Computed values

[HSE06+SOC] CaPPt (Pmc2₁): undoped Seebeck coefficient with scattering by density of states (300 K) = 59 μV/K, undoped Seebeck coefficient with scattering by density of states (600 K) = 46 μV/K, undoped Seebeck coefficient with scattering by density of states (900 K) = 29 μV/K